Calculated properties

1. GePb2Si2C4Sn (P1), +0.5% uniaxial strain along [001]: HSE06 (remark: without LO-TO splitting) highest zone-center phonon frequency 742 cm-1
2. PbSn₂S₃ (P3̄m1): PET-OMat-S (machine-learned potential) (remark: without LO-TO splitting) highest zone-center phonon frequency 223 cm-1
3. Li₄SSe (P4/mmm): LDA (remark: without LO-TO splitting) highest zone-center phonon frequency 498 cm-1
4. NaAlI₄ (Pnma): r2SCAN+rVV10 (remark: without LO-TO splitting) highest zone-center phonon frequency 366 cm-1
5. Cs₂K₃LiF₆ (C2): PBEsol (remark: without LO-TO splitting) highest zone-center phonon frequency 394 cm-1
6. Cd₂GeSiN₄ (I4̄): PET-OMAD-S (machine-learned potential) (remark: without LO-TO splitting) highest zone-center phonon frequency 821 cm-1
7. Hg₂Cd₃SSe₄ (Imm2): PBEsol (remark: without LO-TO splitting) highest zone-center phonon frequency 264 cm-1
8. Fe5PtPd3Ni (P4mm): SevenNet-l3i5 (machine-learned potential) (remark: without LO-TO splitting) highest zone-center phonon frequency 334 cm-1
9. AgHg₂BSe₄ (I4̄): PET-OMat-S (machine-learned potential) (remark: without LO-TO splitting) highest zone-center phonon frequency 510 cm-1